{"formula": "monoclinic Ag4SiSe4", "sg": "Cm", "xc": "r²SCAN", "field gradient Vzz (Si) [×10²¹ V/m²]": -0.99, "field gradient's asymmetry (Si)": 0.45}